{"compound": "monoclinic Ba2HoCl7", "space_group": "P2_1/c", "method": "r2SCAN", "unit cell volume [Å³]": 1122, "number of atoms in the cell": 40}
{"compound": "trigonal Co4H", "space_group": "P-3m1", "method": "r2SCAN", "unit cell volume (5 atoms) [Å³]": 44.45}
{"compound": "hexagonal HfTaCAs", "space_group": "P6_3mc", "method": "r2SCAN", "unit cell volume (Z = 2) [Å³]": 119.0, "volume per atom [Å³]": 14.87}
{"compound": "cubic IrAgZnGa", "space_group": "F-43m", "method": "r2SCAN", "unit cell volume (Z = 4) [Å³]": 234.7}
{"compound": "Cu8SF6", "space_group": "R-3", "method": "r2SCAN", "unit cell volume (hexagonal axes) [Å³]": 540.9, "number of formula units Z": 3}
{"compound": "orthorhombic La3GaSe6", "space_group": "Cmc2_1", "method": "r²SCAN+rVV10", "unit cell volume (Z = 4) [Å³]": 1170}
{"compound": "monoclinic CaPb4Er4S11", "space_group": "C2/m", "method": "PBEsol", "unit cell volume [Å³]": 954.0, "number of atoms in the cell": 40}
{"compound": "tetragonal CsRbHgTe", "space_group": "P4/nmm", "method": "PBEsol", "unit cell volume [Å³]": 322.1, "number of atoms in the cell": 8}
{"compound": "trigonal MoCu2Au2", "space_group": "P-3m1", "method": "HSE06", "unit cell volume [Å³]": 75.97, "number of formula units Z": 1}
{"compound": "YIrSn", "space_group": "Pnma", "method": "r2SCAN", "unit cell volume (12 atoms) [Å³]": 254.6}
{"compound": "orthorhombic BaNiSn", "space_group": "Pnma", "method": "r2SCAN", "unit cell volume [Å³]": 340.3, "number of atoms in the cell": 12, "volume per atom [Å³]": 28.36}
{"compound": "C3Si5", "space_group": "Pmm2", "method": "PET-OMAD-S (machine-learned potential)", "unit cell volume [Å³]": 102.4, "number of atoms in the cell": 8, "volume per atom [Å³]": 12.79}
{"compound": "YPS", "space_group": "P21/m", "method": "r2SCAN", "unit cell volume (12 atoms) [Å³]": 240.2}
{"compound": "trigonal GaSbCl", "space_group": "P-3m1", "method": "r²SCAN+rVV10", "unit cell volume (6 atoms) [Å³]": 188.6}
{"compound": "C", "space_group": "Immm", "method": "r²SCAN+rVV10", "unit cell volume [Å³]": 1230, "number of atoms in the cell": 120, "volume per atom [Å³]": 10.25}
{"compound": "triclinic PdPtI4", "space_group": "P-1", "method": "optB86b-vdW", "unit cell volume (12 atoms) [Å³]": 387.1}
{"compound": "cubic PdInSb", "space_group": "F-43m", "method": "r2SCAN", "unit cell volume (12 atoms) [Å³]": 271.3, "volume per atom [Å³]": 22.61}
{"compound": "MoPt", "space_group": "Pmma", "method": "vdW-DF3-opt2", "unit cell volume [Å³]": 60.59, "number of formula units Z": 2, "volume per atom [Å³]": 15.15}
{"compound": "Zr3Ta4C7", "space_group": "R3m", "method": "PBEsol", "unit cell volume (hexagonal axes) [Å³]": 489.6, "number of formula units Z": 3, "volume per atom [Å³]": 11.66}
{"compound": "tetragonal VCr8", "space_group": "I4/mmm", "method": "MACE-MPA-0 (machine-learned potential)", "unit cell volume (Z = 2) [Å³]": 215.5, "volume per atom [Å³]": 11.97}
{"compound": "KNi4As2", "space_group": "R-3m", "method": "r2SCAN", "unit cell volume (hexagonal axes, 21 atoms) [Å³]": 345.4}
{"compound": "orthorhombic ZnZr2NiIn", "space_group": "Cmmm", "method": "PET-OMAD-S (machine-learned potential)", "unit cell volume (20 atoms) [Å³]": 354.1}
{"compound": "ZnCr2Se4", "space_group": "Fd-3m", "method": "r²SCAN+rVV10", "unit cell volume (56 atoms) [Å³]": 1155, "volume per atom [Å³]": 20.62}
{"compound": "tetragonal Ca3SnO", "space_group": "P4/mmm", "method": "PBEsol", "unit cell volume (Z = 1) [Å³]": 109.1}